crystal  space group  case  method  remark  result
Si2ON2  Cmc21  W on Si's site  r2SCAN with HSE06 band edges  -  ZPL (e⁻ capture at q = +1) 3.51 eV; E_rel (e⁻ capture at q = +1) 0.90 eV; average vibrational quantum for electron capture by a centre of charge +1 108 meV; lower bound on the electron–phonon coupling strength (Huang–Rhys S) for electron capture at defect charge +1 8.3; classical nonradiative multiphonon (NMP) barrier for electron capture in charge state +1 1.88 eV; Eem (radiative e⁻ capture, initial charge +1) 2.61 eV
MgZn₃S₄  No. 215  substitutional Ni on the Mg site (Ni_Mg)  r2SCAN with HSE06 band edges  -  zero-phonon line (ZPL) for hole capture at q = -1 2.56 eV; reorganization energy for hole capture by the q = -1 defect 0.29 eV; average phonon energy ⟨ħω⟩ for hole trapping at a defect of charge -1 27 meV; lower bound to the Huang-Rhys S factor for hole capture at a centre in charge state -1 11.0; classical NMP hole-capture barrier (initial charge state -1) 4.39 eV; PL band maximum ħω_max for radiative capture of a VBM hole in charge state -1 2.27 eV
AlN  No. 136  vacancy on the N sublattice (V_N)  r2SCAN with HSE06 band edges  -  zero-phonon line (ZPL) for hole capture at q = 0 4.09 eV; reorganization energy for hole capture by the q = 0 defect 0.88 eV; average phonon energy ⟨ħω⟩ for hole trapping at a defect of charge 0 64 meV; lower bound to the Huang-Rhys S factor for hole capture at a centre in charge state 0 13.7; classical NMP hole-capture barrier (initial charge state 0) 2.93 eV; PL band maximum ħω_max for radiative capture of a VBM hole in charge state 0 3.21 eV
Sr₂TbAlSe₅  No. 36  substitutional Mg on the Al site (Mg_Al)  r2SCAN+rVV10 with HSE06 band edges  -  ZPL (e⁻ capture at q = 0) 1.90 eV; E_rel (e⁻ capture at q = 0) 0.85 eV; average vibrational quantum for electron capture by a centre of charge 0 18 meV; lower bound on the electron–phonon coupling strength (Huang–Rhys S) for electron capture at defect charge 0 46.3; classical nonradiative multiphonon (NMP) barrier for electron capture in charge state 0 0.32 eV; Eem (radiative e⁻ capture, initial charge 0) 1.05 eV
ilmenite-type MgGeO₃  No. 148  Mg on the Ge site (Mg_Ge)  r2SCAN with HSE06 band edges  further charges may be stable  ZPL (e⁻ capture at q = -1) 3.41 eV; E_rel (e⁻ capture at q = -1) 1.25 eV; average vibrational quantum for electron capture by a centre of charge -1 63 meV; lower bound on the electron–phonon coupling strength (Huang–Rhys S) for electron capture at defect charge -1 19.8; classical nonradiative multiphonon (NMP) barrier for electron capture in charge state -1 0.93 eV; Eem (radiative e⁻ capture, initial charge -1) 2.16 eV
zircon-type LuVO₄  -  O self-interstitial (Oᵢ)  r2SCAN with HSE06 band edges  -  zero-phonon line (ZPL) for hole capture at q = -2 3.06 eV; reorganization energy for hole capture by the q = -2 defect 1.27 eV; average phonon energy ⟨ħω⟩ for hole trapping at a defect of charge -2 46 meV; lower bound to the Huang-Rhys S factor for hole capture at a centre in charge state -2 27.7; classical NMP hole-capture barrier (initial charge state -2) 0.63 eV; PL band maximum ħω_max for radiative capture of a VBM hole in charge state -2 1.79 eV
K₃Na₂SnP₃  No. 64  vacancy on the P sublattice (V_P), Wyckoff site 16g, x = 0.16, y = 0.22, z = 0.6  r2SCAN+rVV10 with HSE06 band edges  further charges may be stable  zero-phonon line (ZPL) for hole capture at q = 0 1.44 eV; reorganization energy for hole capture by the q = 0 defect 0.25 eV; average phonon energy ⟨ħω⟩ for hole trapping at a defect of charge 0 25 meV; lower bound to the Huang-Rhys S factor for hole capture at a centre in charge state 0 9.9; classical NMP hole-capture barrier (initial charge state 0) 1.46 eV; PL band maximum ħω_max for radiative capture of a VBM hole in charge state 0 1.20 eV
MgZn₃O₄  No. 31  vacancy on the O sublattice (V_O), on the 2a site, fractional coordinates 0, 0.17, 0.62  r2SCAN with HSE06 band edges  further charges may be stable  zero-phonon line (ZPL) for hole capture at q = 0 1.75 eV; reorganization energy for hole capture by the q = 0 defect 0.97 eV; average phonon energy ⟨ħω⟩ for hole trapping at a defect of charge 0 31 meV; lower bound to the Huang-Rhys S factor for hole capture at a centre in charge state 0 31.5; classical NMP hole-capture barrier (initial charge state 0) 0.16 eV; PL band maximum ħω_max for radiative capture of a VBM hole in charge state 0 0.78 eV
Mg2V2O7  P-1  O vacancy, site 2i at 0.32 0.26 0.23  DD-RSH-CAM  further charges may be stable  ZPL (e⁻ capture at q = +2) 3.78 eV; E_rel (e⁻ capture at q = +2) 1.38 eV; average vibrational quantum for electron capture by a centre of charge +2 104 meV; lower bound on the electron–phonon coupling strength (Huang–Rhys S) for electron capture at defect charge +2 13.3; classical nonradiative multiphonon (NMP) barrier for electron capture in charge state +2 1.04 eV; Eem (radiative e⁻ capture, initial charge +2) 2.39 eV
Sr₂BN₂F  No. 62  vacancy on the B sublattice (V_B)  r2SCAN with HSE06 band edges  -  zero-phonon line (ZPL) for hole capture at q = 0 2.45 eV; reorganization energy for hole capture by the q = 0 defect 0.90 eV; average phonon energy ⟨ħω⟩ for hole trapping at a defect of charge 0 55 meV; lower bound to the Huang-Rhys S factor for hole capture at a centre in charge state 0 16.2; classical NMP hole-capture barrier (initial charge state 0) 0.67 eV; PL band maximum ħω_max for radiative capture of a VBM hole in charge state 0 1.56 eV
InGa3Se4  P63mc  Se vacancy, site 2b at 1/3 2/3 0.46  r2SCAN+rVV10 with HSE06 band edges  further charges may be stable  zero-phonon line (ZPL) for hole capture at q = -1 1.32 eV; reorganization energy for hole capture by the q = -1 defect 0.29 eV; average phonon energy ⟨ħω⟩ for hole trapping at a defect of charge -1 18 meV; lower bound to the Huang-Rhys S factor for hole capture at a centre in charge state -1 15.9; classical NMP hole-capture barrier (initial charge state -1) 0.92 eV; PL band maximum ħω_max for radiative capture of a VBM hole in charge state -1 1.03 eV
Zn(NH₃)CO₃  No. 33  O self-interstitial (Oᵢ)  r2SCAN+rVV10 with HSE06 band edges  -  zero-phonon line (ZPL) for hole capture at q = -1 3.08 eV; reorganization energy for hole capture by the q = -1 defect 2.55 eV